First-principles data

r2SCAN run on Ta3SiN (Cmcm) finished: cell volume V (20 atoms) = 277.4 Å³
r2SCAN+rVV10 run on Al4BiAs3 (P-43m) finished: cell volume V = 198.1 Å³, number of formula units Z = 1
rigid-ion Morse (force field) run on SiO2 (Fddd) finished: cell volume V (Z = 16) = 661.9 Å³
PBEsol run on Ba4TiNbSn2O12 (I4/mmm) finished: cell volume V (40 atoms) = 552.5 Å³
AM05 run on CsRbRuCl4Br2 (I-4m2) finished: cell volume V (Z = 2) = 549.0 Å³, volume per atom = 30.50 Å³
EAM (force field) run on Pt3Ag (P4/mmm) finished: cell volume V (Z = 1) = 61.20 Å³, volume per atom = 15.30 Å³
HSE12 run on Cu2Cr3SbS8 (R-3m) finished: cell volume V (hexagonal axes, Z = 3) = 759.6 Å³
r2SCAN+rVV10 run on Tl2AgTaS4 (C2) finished: cell volume V = 423.7 Å³, number of atoms in the cell = 16, volume per atom = 26.48 Å³
PBEsol run on PdCuSn2 (P-3m1) finished: cell volume V (4 atoms) = 75.96 Å³, volume per atom = 18.99 Å³
HSE06 run on CuSi2N3 (Cmc21) finished: cell volume V (Z = 4) = 237.4 Å³
WC run on wurtzite GaAs (P63mc) finished: cell volume V (4 atoms) = 92.45 Å³
r2SCAN+rVV10 run on C12H8Cl2MnN4 (P21/c) finished: cell volume V = 621.5 Å³, number of atoms in the cell = 54
PBE run on InAlN2 (P-6m2) finished: cell volume V = 51.89 Å³, number of formula units Z = 1
SevenNet-0 (machine-learned potential) run on Al3P2As (Imm2) finished: cell volume V (12 atoms) = 260.1 Å³, volume per atom = 21.67 Å³
SevenNet-0 (machine-learned potential) run on Mg2SnS4 (I-42m) finished: cell volume V = 360.3 Å³, number of atoms in the cell = 14
PET-MAD-S 1.6 (machine-learned potential) run on NaTlAs (C2/m) finished: cell volume V (12 atoms) = 315.2 Å³, volume per atom = 26.27 Å³